Ba2V2O7 [C2/m, No. 12] was studied in r2SCAN+D3(BJ), where its unit cell volume (Z = 2) equals 396.6 Å³ and its volume per atom equals 18.03 Å³.
Within PET-OMat-S (machine-learned potential), Ag2Se [Fm-3m, No. 225] is found to have a unit cell volume of 267.9 Å³ and a number of atoms in the cell of 12.
Within SOGGA11, Ni2Al [I4/mmm, No. 139] is found to have a unit cell volume (6 atoms) of 74.13 Å³.
Within DFT-r2SCAN, VW [R-3m] is found to have a unit cell volume (hexagonal axes) of 89.97 Å³ and a number of formula units Z of 3.
MgYAgCu [F-43m, No. 216] was studied in DFT (LDA), where its unit cell volume equals 293.5 Å³, its number of formula units Z equals 4 and its volume per atom equals 18.34 Å³.
ZrWGe [P4/nmm] was studied in DFT-PBEsol, where its unit cell volume equals 104.4 Å³ and its number of formula units Z equals 2.
NiCu3Ag2 [P-3m1] was studied in DFT-PBEsol, where its unit cell volume (6 atoms) equals 78.56 Å³.
Within DFT-r2SCAN, Nb4SeS [P4mm, No. 99] is found to have a unit cell volume of 111.6 Å³ and a number of formula units Z of 1.
Within DFT-PBEsol, VNb5Sn2 [P-4m2, No. 115] is found to have a unit cell volume (Z = 1) of 141.2 Å³ and a volume per atom of 17.64 Å³.
Within revPBE+D3, delafossite CoPdO2 is found to have a unit cell volume (hexagonal axes) of 123.4 Å³, a number of formula units Z of 3 and a volume per atom of 10.28 Å³.
Ba2Pt2Au2BiAsSn2 [Pm] was studied in MACE-MPA-0 (machine-learned potential), where its unit cell volume (10 atoms) equals 257.4 Å³ and its volume per atom equals 25.74 Å³.
InHCl2 [P21/m, No. 11] was studied in vdW-DF-cx, where its unit cell volume equals 212.3 Å³ and its number of atoms in the cell equals 8.